Calculated properties

r²SCAN predicts that pyrochlore-type PbTcO$_3$ has a mean phonon frequency (Pb) of 59 cm-1, a mean phonon frequency (Tc) of 255 cm-1 and a mean phonon frequency (O) of 400 cm-1. r2SCAN+rVV10 gives CuHg2AlSe4 (I-4) a mean phonon frequency of 145 cm-1, a Debye temperature of the mean phonon frequency of 277 K, a widest phonon gap of 128 cm-1, a zero point energy of 26.9 meV/atom and an isochoric specific heat at 298 K of 0.234 J/(g K). r²SCAN predicts that rhombohedral calcium iridium oxide Ca$_4$IrO$_6$ (R$\bar{3}$c) has a mean phonon frequency (Ca) of 215 cm-1, a mean phonon frequency (Ir) of 193 cm-1 and a mean phonon frequency (O) of 386 cm-1. r2SCAN+rVV10 predicts that monoclinic lanthanum chloride La$_2$Cl$_5$ (P2$_1$/m) has a mean phonon frequency (La) of 111 cm-1 and a mean phonon frequency (Cl) of 168 cm-1. r²SCAN predicts that monoclinic K$_3$Rh(C$_2$O$_4$)$_2$Cl$_2$·4H$_2$O (C2/m) has a mean phonon frequency (K) of 114 cm-1, a mean phonon frequency (Rh) of 235 cm-1, a mean phonon frequency (H) of 1658 cm-1, a mean phonon frequency (C) of 949 cm-1, a mean phonon frequency (O) of 453 cm-1 and a mean phonon frequency (Cl) of 172 cm-1. r²SCAN predicts that pyrochlore gadolinium stannate has a mean phonon frequency (Gd) of 123 cm-1, a mean phonon frequency (Sn) of 220 cm-1 and a mean phonon frequency (O) of 432 cm-1. r²SCAN predicts that orthorhombic calcium aluminum arsenide Ca$_3$Al$_2$As$_4$ (Pnnm) has a mean phonon frequency (Ca) of 171 cm-1, a mean phonon frequency (Al) of 277 cm-1 and a mean phonon frequency (As) of 153 cm-1. r²SCAN gives Li3AuO3 (P42/mnm) a mean phonon frequency (Li) of 422 cm-1, a mean phonon frequency (Au) of 144 cm-1 and a mean phonon frequency (O) of 436 cm-1. r²SCAN predicts that orthorhombic caesium chlorochromate (Pnma) has a mean phonon frequency (Cs) of 54 cm-1, a mean phonon frequency (Cr) of 410 cm-1, a mean phonon frequency (Cl) of 167 cm-1 and a mean phonon frequency (O) of 419 cm-1. r²SCAN predicts that IrP2O7 (P-1) has a mean phonon frequency (Ir) of 200 cm-1, a mean phonon frequency (P) of 627 cm-1 and a mean phonon frequency (O) of 538 cm-1. r2SCAN+rVV10 predicts that YPO4·2H2O (C2/c) has a mean phonon frequency (Y) of 189 cm-1, a mean phonon frequency (H) of 1665 cm-1, a mean phonon frequency (P) of 649 cm-1 and a mean phonon frequency (O) of 472 cm-1. r2SCAN+rVV10 predicts that tetragonal Ag$_2$HgGeTe$_4$ (I$\bar{4}$) has a mean phonon frequency (Ag) of 79 cm-1, a mean phonon frequency (Hg) of 58 cm-1, a mean phonon frequency (Ge) of 173 cm-1 and a mean phonon frequency (Te) of 108 cm-1. r²SCAN predicts that monoclinic InB$_5$O$_8$(OH)$_2$ (C2) has a mean phonon frequency (In) of 164 cm-1, a mean phonon frequency (H) of 1455 cm-1, a mean phonon frequency (B) of 849 cm-1 and a mean phonon frequency (O) of 601 cm-1. r2SCAN+U predicts that perovskite calcium manganese oxide (Pnma) has a mean phonon frequency (Ca) of 223 cm-1, a mean phonon frequency (Mn) of 325 cm-1 and a mean phonon frequency (O) of 430 cm-1. r²SCAN gives tetragonal strontium nickel phosphide SrNi$_2$P$_2$ (I4/mmm) a mean phonon frequency (Sr) of 113 cm-1, a mean phonon frequency (Ni) of 168 cm-1 and a mean phonon frequency (P) of 272 cm-1. r²SCAN gives monoclinic ordered In$_{0.125}$Al$_{0.875}$N (Cm) a mean phonon frequency (In) of 184 cm-1, a mean phonon frequency (Al) of 425 cm-1 and a mean phonon frequency (N) of 608 cm-1. r²SCAN predicts that orthorhombic ytterbium thioaluminate (Cccm) has a mean phonon frequency (Yb) of 66 cm-1, a mean phonon frequency (Al) of 331 cm-1 and a mean phonon frequency (S) of 252 cm-1. r²SCAN gives wurtzite-derived zinc titanium nitride a mean phonon frequency (Zn) of 169 cm-1, a mean phonon frequency (Ti) of 334 cm-1 and a mean phonon frequency (N) of 527 cm-1. r²SCAN gives rhombohedral magnesium indium hafnium oxide MgIn$_2$HfO$_6$ (R3) a mean phonon frequency (Mg) of 306 cm-1, a mean phonon frequency (In) of 173 cm-1, a mean phonon frequency (Hf) of 157 cm-1 and a mean phonon frequency (O) of 434 cm-1. r²SCAN gives rhombohedral strontium ruthenium oxide Sr$_3$RuO$_6$ (R$\bar{3}$) a mean phonon frequency of 293 cm-1, a Debye temperature of the mean phonon frequency of 563 K, a widest phonon gap of 52 cm-1, a zero point energy of 54.6 meV/atom and an isochoric specific heat at 298 K of 0.448 J/(g K). r2SCAN+U gives CoPt3O6 (Cmmm) a mean phonon frequency (Co) of 169 cm-1, a mean phonon frequency (Pt) of 193 cm-1 and a mean phonon frequency (O) of 534 cm-1. r²SCAN predicts that monoclinic silver(I) tellurate (C2/m) has a mean phonon frequency (Ag) of 101 cm-1, a mean phonon frequency (Te) of 230 cm-1 and a mean phonon frequency (O) of 418 cm-1. r2SCAN+rVV10 predicts that trigonal thorium tin iodide ThSnI$_6$ (P$\bar{3}$1c) has a mean phonon frequency (Th) of 91 cm-1, a mean phonon frequency (Sn) of 76 cm-1 and a mean phonon frequency (I) of 68 cm-1. r2SCAN+rVV10 gives hexagonal potassium manganese sulfide K$_6$MnS$_4$ (P6$_3$mc) a mean phonon frequency (K) of 118 cm-1, a mean phonon frequency (Mn) of 166 cm-1 and a mean phonon frequency (S) of 182 cm-1. r²SCAN gives orthorhombic lanthanum germanide LaGe$_5$ (Immm) a mean phonon frequency (La) of 98 cm-1 and a mean phonon frequency (Ge) of 125 cm-1. r²SCAN predicts that monoclinic barium aluminum phosphide BaAl$_2$P$_2$ (P2$_1$/c) has a mean phonon frequency (Ba) of 79 cm-1, a mean phonon frequency (Al) of 277 cm-1 and a mean phonon frequency (P) of 253 cm-1. r²SCAN predicts that langasite-type strontium niobium gallium silicate has a mean phonon frequency (Sr) of 132 cm-1, a mean phonon frequency (Ga) of 248 cm-1, a mean phonon frequency (Nb) of 246 cm-1, a mean phonon frequency (Si) of 587 cm-1 and a mean phonon frequency (O) of 467 cm-1. r2SCAN+rVV10 predicts that trigonal ordered MgTe$_{0.8}$Se$_{0.2}$ (P3m1) has a mean phonon frequency (Mg) of 231 cm-1, a mean phonon frequency (Te) of 93 cm-1 and a mean phonon frequency (Se) of 123 cm-1. r2SCAN+U predicts that monoclinic strontium manganese oxide Sr$_2$Mn$_3$O$_8$ (C2/m) has a mean phonon frequency (Sr) of 153 cm-1, a mean phonon frequency (Mn) of 331 cm-1 and a mean phonon frequency (O) of 452 cm-1. r²SCAN predicts that Cu2Nb8O21 (C2/m) has a mean phonon frequency (Cu) of 108 cm-1, a mean phonon frequency (Nb) of 252 cm-1 and a mean phonon frequency (O) of 453 cm-1. r2SCAN+U predicts that CuNiO2 (C2/m) has a mean phonon frequency (Cu) of 214 cm-1, a mean phonon frequency (Ni) of 228 cm-1 and a mean phonon frequency (O) of 425 cm-1. r2SCAN+rVV10 gives α-Bi$_2$O$_2$(SeO$_3$) a mean phonon frequency (Bi) of 104 cm-1, a mean phonon frequency (Se) of 250 cm-1 and a mean phonon frequency (O) of 378 cm-1.